DFT results

Crystal  Space group  Functional  Remark  Magnetic moment [μB per formula unit]
Sr2MnCu3As4  P-4m2, #115  r2SCAN meta-GGA  -  0.00
CaYPo2  R-3m, #166  DFT (PBEsol)  -  0.00
Pt2B  P63/mmc, #194  revPBE  -  0.00
Cs2PdPt  Amm2  r²SCAN+rVV10  -  0.00
MnFe6Ni  P4/mmm, #123  DFT (PBE)  another spin order may be lower  16.82
CsAs4O6Cl  P6/mmm, #191  r²SCAN+rVV10  -  0.00
KPt2Pb  R-3m, #166  r²SCAN+rVV10  -  0.00
LaC6  R-3m  r2SCAN meta-GGA  -  0.00